Simulation summary

compound & symmetry & theory & remark & result \\
\hline
CsAgO & I4/mmm & PET-OMat-S (machine-learned potential) & - & unit cell volume 679.7 Å³; number of formula units Z 8 \\
GdTiSi & P4/nmm & PBE & - & unit cell volume 125.7 Å³; number of atoms in the cell 6 \\
boron nitride & Amm2 & r2SCAN & - & unit cell volume 373.2 Å³; number of atoms in the cell 28 \\
CsLa$_4$InTe$_4$ & R-3m & r²SCAN+rVV10 & - & unit cell volume (hexagonal axes) 1124 Å³; number of formula units Z 3; volume per atom 37.46 Å³ \\
Ni & Fm-3m & r2SCAN & - & unit cell volume 42.14 Å³; number of atoms in the cell 4 \\
NaHfRuH$_6$ & I-4 & r2SCAN & - & unit cell volume (Z = 2) 149.6 Å³; volume per atom 8.310 Å³ \\
ScMnF$_5$ & C2/c & PBEsol & - & unit cell volume 394.1 Å³; number of formula units Z 4 \\
IrRhZnAl & P4$_2$22 & PET-OMAD-S (machine-learned potential) & - & unit cell volume 211.4 Å³; number of formula units Z 4 \\
FeGa$_4$ & Im-3m & PBEsol & doubtful & unit cell volume (Z = 2) 163.9 Å³ \\
ScNiRh & Imma & r2SCAN & - & unit cell volume 177.2 Å³; number of formula units Z 4 \\
Nb2WSiGe5 & C2 & PET-OMAD-S (machine-learned potential) & - & unit cell volume (18 atoms) 274.6 Å³ \\
GeI$_3$Br$_4$ & Amm2 & r²SCAN+rVV10 & - & unit cell volume (16 atoms) 624.5 Å³ \\
Pd4Au & C2/m & PET-OMat-S (machine-learned potential) & - & unit cell volume (10 atoms) 158.5 Å³; volume per atom 15.85 Å³ \\
Tb3MoB7 & Cmcm & r2SCAN & - & unit cell volume (Z = 4) 531.5 Å³ \\
CaCu$_4$Sn & F-43m & r2SCAN & - & unit cell volume 371.3 Å³; number of atoms in the cell 24 \\
TiFeSi & Pnma & r2SCAN & - & unit cell volume (12 atoms) 160.8 Å³; volume per atom 13.40 Å³ \\
Y3SiN & Pm-3m & r2SCAN & - & unit cell volume (Z = 1) 103.3 Å³; volume per atom 20.66 Å³ \\
calcium hexaboride & Pm-3m & r2SCAN & - & unit cell volume (Z = 1) 70.91 Å³ \\
CoPdPAs & Pmm2 & PBEsol & - & unit cell volume 113.8 Å³; number of formula units Z 2 \\
CsLiMn$_2$As$_2$ & P4/nmm & r²SCAN+rVV10 & - & unit cell volume 276.0 Å³; number of formula units Z 2; volume per atom 23.00 Å³ \\
WC-type molybdenum phosphide & - & PBE & - & unit cell volume 29.02 Å³; number of formula units Z 1; volume per atom 14.51 Å³ \\
W$_6$TeS$_3$ & Amm2 & r²SCAN+rVV10 & - & unit cell volume 353.3 Å³; number of atoms in the cell 20; volume per atom 17.66 Å³ \\
In$_3$Al$_2$BP$_6$ & Cm & PBE & - & unit cell volume (24 atoms) 520.2 Å³; volume per atom 21.68 Å³ \\
Sr3AsBr3 & Pm-3m & PET-MAD-S 1.6 (machine-learned potential) & - & unit cell volume 244.6 Å³; number of atoms in the cell 7 \\
HfTaNb$_2$N$_4$ & R-3m & PBEsol & - & unit cell volume (hexagonal axes) 256.9 Å³; number of formula units Z 3 \\
Hf$_3$GeO$_8$ & Pca2$_1$ & HSE06 & - & unit cell volume (48 atoms) 519.4 Å³ \\
Hf$_2$ZrSi$_2$Se & Pmmn & r2SCAN & - & unit cell volume (Z = 2) 217.9 Å³ \\
beta-HfB$_2$O$_5$ & - & HSE06 & - & unit cell volume (32 atoms) 271.0 Å³ \\
Tb7MnI12 & R-3 & r²SCAN+rVV10 & - & unit cell volume (hexagonal axes) 2214 Å³; number of atoms in the cell 60 \\
carbon dioxide & P4$_2$/mnm & r²SCAN+rVV10+SOC & - & unit cell volume 80.86 Å³; number of atoms in the cell 6; volume per atom 13.48 Å³ \\
As$_4$SeS$_4$ & C2/c & r2SCAN & - & unit cell volume (36 atoms) 1013 Å³ \\
Cr$_2$PBi & P-6m2 & PBE & - & unit cell volume 73.38 Å³; number of atoms in the cell 4; volume per atom 18.34 Å³ \\